- CuScS2 [P3m1]: r²SCAN+rVV10 asymmetry η of the gradient at Sc 0.00, quadrupole coupling of ⁴⁵Sc 2.74 MHz